Computed values

Task: estimate the LDA result for Ge2Sb2Te5 (R3m).
Answer: conventional cell volume (hexagonal axes) 790.1 Å³ and number of atoms in the cell 27